Computed values

NbS₂H [R3m, No. 160] | HSE06+D3(BJ) | volume of the unit cell (hexagonal axes, Z = 3): 167.9 Å³
NbWMo [P3m1, No. 156] | DFT-PBEsol | unit-cell volume (3 atoms): 48.18 Å³
NbRhSb [F-43m] | DFT-PBEsol | unit-cell volume (12 atoms): 231.5 Å³
Ba₂Au₃ [R3̄m, No. 166] | DFT-r2SCAN | volume of the conventional unit cell (hexagonal axes, 15 atoms): 480.7 Å³
cubic perovskite SrZrO₃ | SCAN | conventional cell volume: 71.18 Å³ | number of atoms in the cell: 5 | volume per atom: 14.24 Å³
TiHfCN [P4/mmm, No. 123] | MS2 | cell volume (4 atoms): 43.44 Å³ | volume per atom: 10.86 Å³
H₂As₂ZrO₆ [P3̄m1, No. 164] | SevenNet-l3i5+D3(BJ) (machine-learned potential) | unit cell volume: 160.8 Å³ | number of formula units Z: 1 | volume per atom: 14.62 Å³
ordered W₀.₅Mo₀.₅O₃ [P4mm, No. 99] | DFT-PBEsol | unit-cell volume: 111.5 Å³ | number of atoms in the cell: 8
BaPbTi₂O₆ [P4mm, No. 99] | DFT-PBE | volume of the conventional unit cell (Z = 1): 134.7 Å³
Nb₁₀GaGe [C2/m, No. 12] | DFT-PBEsol | conventional cell volume: 408.2 Å³ | number of atoms in the cell: 24 | volume per atom: 17.01 Å³
Nb₂CuAl₃ [R3̄m, No. 166] | DFT-r2SCAN | unit cell volume (hexagonal axes, 18 atoms): 271.3 Å³
Sc5AlN6 [R32] | PET-OMAD-S (machine-learned potential) | cell volume V (hexagonal axes, Z = 3): 453.8 Å³ | volume per atom: 12.61 Å³